Computed values

At the DFT-r2SCAN level, a (130) slab of K2SiAs2 (space group Ibam) shows a specific surface energy of 0.3 J m-2.